compound & space group & functional & result \\
\hline
InAgTeSe & I212121 & HSEsol & volume of the unit cell (Z = 4) 478.2 Å³; volume per atom 29.89 Å³ \\
Zr6ZnP2 & P-62m & PET-OMat-S (machine-learned potential) & unit cell volume 173.2 Å³; number of formula units Z 1; volume per atom 19.25 Å³ \\
ordered Sn0.375Ge0.625 & P3m1 & PBEsol & unit cell volume 216.9 Å³; number of atoms in the cell 8; volume per atom 27.12 Å³ \\
NiFrO & Cmcm & r2SCAN & conventional cell volume 314.9 Å³; number of formula units Z 4 \\
Cr2As & P4/nmm & PET-OMat-S (machine-learned potential) & conventional cell volume (6 atoms) 80.10 Å³; volume per atom 13.35 Å³ \\
ZnMgPo2 & P-4m2 & r2SCAN & volume of the conventional unit cell 136.9 Å³; number of formula units Z 1 \\
La3B2 & P4/mbm & r2SCAN & volume of the unit cell (80 atoms) 2015 Å³; volume per atom 25.19 Å³ \\
GaCuSi2P4 & I-42m & r2SCAN & volume of the conventional unit cell 293.9 Å³; number of formula units Z 2; volume per atom 18.37 Å³ \\
Ni3Co8 & C2/m & r2SCAN & cell volume (22 atoms) 234.7 Å³; volume per atom 10.67 Å³ \\
Al2Ru3B2 & Cmmm & PBEsol & unit cell volume (14 atoms) 154.7 Å³ \\
C7H6BrNO & P21/c & r2SCAN+rVV10 & cell volume V 681.0 Å³; number of formula units Z 4 \\
PbYb & P4/mmm & PBEsol & unit-cell volume 54.81 Å³; number of atoms in the cell 2; volume per atom 27.41 Å³ \\